Calculated properties

GGA-PBEsol predicts that Ru2Si (P-62m) has a unit-cell volume of 119.2 Å³, a number of formula units Z of 3 and a volume per atom of 13.24 Å³. GGA-PBEsol gives ZnHg5S2Te4 (P3m1) a unit-cell volume of 363.8 Å³ and a number of atoms in the cell of 12. r2SCAN+rVV10 gives Ag1 Na2 S4 Sb1 (I-4, No. 82) a unit-cell volume of 385.1 Å³ and a number of atoms in the cell of 16. BLYP predicts that In2 Ni1 (Fm-3m, No. 225) has a unit-cell volume (Z = 4) of 258.3 Å³.